rubidium praseodymium mercury selenide RbPrHgSe3 in Cmcm, #63 by r2SCAN+rVV10 (remark: 4f levels left out) -> calculated lowest direct bandgap 1.61 eV, calculated band gap with SOC 1.49 eV, calculated E_g^dir (with SOC) 1.49 eV
lanthanum zinc arsenide LaZn3As3 in Ama2, #40 by HSE06 hybrid DFT -> calculated lowest direct bandgap 1.41 eV, calculated band gap with SOC 0.65 eV
MgB3N3Se in P-3 by HSE06 hybrid DFT -> calculated lowest direct bandgap 3.70 eV
C8H9ClN4O in P-1, #2 by HSE06 hybrid DFT -> calculated lowest direct bandgap 4.34 eV, calculated band gap with SOC 4.34 eV